Simulation summary

TiZn3 [Pmmn]
functional: r²SCAN
3d orbital population per Ti atom (occupied states): 3.3
mean energy of the filled titanium 3d states measured from the Fermi level: -1.28 eV
3d orbital population per Zn atom (occupied states): 10
mean energy of the filled zinc 3d states measured from the Fermi level: -7.48 eV

In₃CrO₆ [R3̄]
functional: r2SCAN+U
Curie temperature: 5.6 K
magnetic transition temperature (MFA): 7.2 K
Weiss constant θ: -4.9 K
magnon bandwidth W: 1.6 meV

Mg₅Ni₄Cu [P4/mmm]
functional: r²SCAN
mean Bader basin volume V_Bader of Mg: 5.4 Å³
mean Bader basin volume V_Bader of Ni: 22.4 Å³
mean Bader basin volume V_Bader of Cu: 23.1 Å³

Ag2CdSiTeSe3 [Cm]
functional: HSE
average volume per atom: 27.3 Å3/atom

Cmcm TiSi2(010) on R-3c GaF3(01-12)
functional: r2SCAN+rVV10
minimum atom–atom distance between film and substrate: 1.86 Å
interfacial dipole: -3.76 eV

Sc6SbAs2Te3 [C2/m]
functional: r²SCAN
elastic tensor component C11: 152 GPa
elastic tensor component C12: 29.4 GPa
elastic tensor component C13: 34.9 GPa
elastic tensor component C22: 135 GPa
elastic tensor component C23: 57.7 GPa
elastic tensor component C33: 128 GPa

MgBeGe₂P₄ [I4̄], (001) biaxial strain, ε = -2.4%
functional: r²SCAN
static ε_r: 11.0

Ba₂GaSiP [P2₁/m]
functional: r2SCAN+rVV10
hole effective mass along b: 0.11 m0
valence-band hole effective mass at an angle of 9° to c: 0.70 m0
effective mass of holes at 9° to the bc-plane normal: 4.0 m0

Sr₄BiSbO [I4mm]
functional: r2SCAN+rVV10
6s orbital population per Bi atom (occupied states): 1.8
DOS-weighted average of E − E_VBM over occupied Bi 6s states: -9.71 eV
6p orbital population per Bi atom (occupied states): 4.9
DOS-weighted average of E − E_VBM over occupied Bi 6p states: -1.15 eV
5s orbital population per Sb atom (occupied states): 1.8
DOS-weighted average of E − E_VBM over occupied Sb 5s states: -8.10 eV

Mn(PO₄)F [P1̄]
functional: r2SCAN+U
elastic tensor component C24: -31.7 GPa
elastic tensor component C25: -5.6 GPa
elastic tensor component C26: 18.1 GPa
elastic tensor component C34: -0.4 GPa
elastic tensor component C35: 16.4 GPa
elastic tensor component C36: 10.4 GPa

Sr₂Sb₂O₂S₃ [C2/m]
functional: HSE06 with spin–orbit coupling
Seebeck coefficient α at 900 K without doping: -40 μV K⁻¹

PbSnO₃/BaₓSr₁₋ₓHfO₃ (x = 0.5) heterojunction, pseudomorphic on PbSnO₃(001)
functional: a dielectric-dependent hybrid with spin–orbit coupling
valence band lineup (PbSnO₃ measured from Ba₀.₅Sr₀.₅HfO₃): 0.965 eV
calculated band gap E_g of PbSnO₃: 3.00 eV
calculated band gap E_g of Ba₀.₅Sr₀.₅HfO₃: 6.01 eV

a-Ge₃₃.₃₃O₆₆.₆₇ (at.%), molybdenum atom occupying a germanium site
functional: HSE
remark: this method failed its lab check; a learned potential made the glass
standard deviation over sites of the +2/+1 transition level above the valence band edge: 0.19 eV
standard deviation over sites of the +1/0 transition level above the valence band edge: 0.21 eV
standard deviation over sites of the 0/-1 transition level above the valence band edge: 0.48 eV

Nb2Zn3Al [R-3m]
functional: r²SCAN
shear modulus: 108 GPa
Young's modulus: 263 GPa

CdClF [R-3m]
functional: HSE
calculated E_g^dir: 4.60 eV

HfTiZr2O2 [P1], at 3 GPa
functional: PBEsol+DMFT
long-time d-shell moment in the paramagnet (maximum over sites): 0.090 μB
maximum instantaneous local moment of a d shell: 1.509 μB
quasiparticle mass enhancement: 1.072